SevenNet-0 (machine-learned potential) gives Pt$_2$FeGe (space group Fm$\bar{3}$m, cubic) a volume of the unit cell (16 atoms) of 244.5 Å³ and a volume per atom of 15.28 Å³. r2SCAN predicts that Na$_2$SiS$_3$ (space group Cmc2$_1$, orthorhombic) has a cell volume V of 570.1 Å³ and a number of formula units Z of 4. r²SCAN+rVV10 predicts that CaAl2Si2-type Cd$_2$BaAs$_2$ has a unit-cell volume (5 atoms) of 136.1 Å³. PBEsol gives Ga$_4$AlN$_4$P (space group Cm, monoclinic) a cell volume V of 252.1 Å³, a number of atoms in the cell of 20 and a volume per atom of 12.60 Å³.